{"formula": "δ-Pd2Al3", "xc": "EAM (force field)", "cell volume V (5 atoms) [Å³]": 88.48, "volume per atom [Å³]": 17.70}
{"formula": "hexagonal intermetallic Zr5CuSn3", "sg": "P6_3/mcm", "xc": "r²SCAN", "cell volume V [Å³]": 380.3, "number of formula units Z": 2, "volume per atom [Å³]": 21.13}
{"formula": "beta-strontium disilicide", "xc": "GGA-PBEsol", "cell volume (Z = 4) [Å³]": 265.9, "volume per atom [Å³]": 22.16}
{"formula": "RuRhCo", "sg": "I4mm", "xc": "GGA-PBEsol", "unit cell volume (Z = 2) [Å³]": 74.28, "volume per atom [Å³]": 12.38}